CuNbO3 in C2/m / AM05 / unit-cell volume: 304.7 Å³ / number of atoms in the cell: 20
SrRhIrGe2 in I-4m2 / LAK / unit-cell volume (Z = 2): 197.8 Å³ / volume per atom: 19.78 Å³
ZrBr4 in P2/c / PET-MAD-S 1.6+D3(BJ) (machine-learned potential) / unit-cell volume: 320.7 Å³ / number of atoms in the cell: 10 / volume per atom: 32.07 Å³
ScIn2SiS2 in C2/c / PET-OMat-S (machine-learned potential) / unit-cell volume (24 atoms): 538.8 Å³
Cd4SSe2Te in R3m / HISS / unit-cell volume (hexagonal axes): 697.4 Å³ / number of formula units Z: 3
Cs5AuSe3 in Cccm / r2SCAN+rVV10 / unit-cell volume: 1625 Å³ / number of formula units Z: 4
TiAu6Al6 in Immm / vdW-DF3-opt2 / unit-cell volume (26 atoms): 456.3 Å³ / volume per atom: 17.55 Å³
LiVSi2O6 in C2/c / CHGNet 0.3.0 (machine-learned potential) / unit-cell volume: 435.3 Å³ / number of formula units Z: 4 / volume per atom: 10.88 Å³
Mg2Y in I41/amd / SevenNet-0 (machine-learned potential) / unit-cell volume: 631.2 Å³ / number of atoms in the cell: 24
rock-salt indium nitride / SevenNet-0 (machine-learned potential) / unit-cell volume: 104.5 Å³ / number of formula units Z: 4
CaCl2 (calcium chloride) in Pa-3 / r2SCAN+rVV10 / unit-cell volume (12 atoms): 305.3 Å³
Er2Au in Pnma / r²SCAN / unit-cell volume (Z = 4): 300.6 Å³
MoCoSi in F-43m / PET-OMat-S (machine-learned potential) / unit-cell volume: 170.6 Å³ / number of formula units Z: 4
TiVGe in I4/mmm / OFR2 / unit-cell volume (Z = 4): 177.6 Å³
Sc4SiB4S in P-6m2 / r²SCAN / unit-cell volume: 132.2 Å³ / number of formula units Z: 1 / volume per atom: 13.22 Å³
YIn2AlN4 in Cmmm / LDA / unit-cell volume: 185.5 Å³ / number of atoms in the cell: 16 / volume per atom: 11.60 Å³
YGeSi in Cmcm / r²SCAN / unit-cell volume: 250.8 Å³ / number of formula units Z: 4
monoclinic neodymium phosphate / HSEsol / unit-cell volume (Z = 4): 287.0 Å³
NbTi5C6 in P-3m1 / PBEsol / unit-cell volume: 121.1 Å³ / number of formula units Z: 1
Fe5Co in Cmmm / r²SCAN / unit-cell volume: 138.1 Å³ / number of atoms in the cell: 12 / volume per atom: 11.51 Å³
YFe2O5 in P-1 / r2SCAN+U / unit-cell volume: 186.6 Å³ / number of formula units Z: 2
ScAgS2 in C2 / r²SCAN / unit-cell volume: 158.4 Å³ / number of formula units Z: 2
ZrAsS in P4/nmm / r2SCAN+rVV10 / unit-cell volume: 109.4 Å³ / number of formula units Z: 2
V3GaC in Cmcm / PBEsol / unit-cell volume: 236.1 Å³ / number of formula units Z: 4